Simulation summary

r²SCAN+U predicts that tetragonal Sr2YMn3O8 in P4/mmm, #123 has a maximum integrated spin magnetization within an atomic sphere of 3.55 Bohr magnetons. DFT-r2SCAN predicts that tetragonal MnNi2CuN in P4/mmm, #123 has a maximum integrated spin magnetization within an atomic sphere of 3.07 Bohr magnetons. DFT-r2SCAN gives VPt2Au in P4/mmm a maximum integrated spin magnetization within an atomic sphere of 1.19 Bohr magnetons. r²SCAN+rVV10 predicts that triclinic TcHBrCl6 in P1, #1 has a maximum integrated spin magnetization within an atomic sphere of 1.85 Bohr magnetons.